Computed values

crystal; symmetry; theory; result
Ce2O2Te; I4/mmm; DFT-PBE; unit cell volume (10 atoms) 210.8 Å³
Ti6HgBi; Pm-3; DFT-r2SCAN; "unit cell volume 144.6 Å³; number of atoms in the cell 8"
B2BaIr3; No. 191; DFT-PBE; "unit cell volume 86.64 Å³; number of atoms in the cell 6"
BaBi2LaNi2; No. 164; DFT-r2SCAN; unit cell volume (Z = 1) 164.4 Å³
Ni3Sn; I4/mmm; DFT (LDA); "unit cell volume 96.55 Å³; number of formula units Z 2"
GeRu5; No. 164; PET-OMat-S (machine-learned potential); unit cell volume (Z = 1) 84.79 Å³
AlInN2; No. 156; DFT-r2SCAN; "unit cell volume 103.4 Å³; number of atoms in the cell 8"
As2O3; C2; SevenNet-l3i5+D3(BJ) (machine-learned potential); "unit cell volume (10 atoms) 173.9 Å³; volume per atom 17.39 Å³"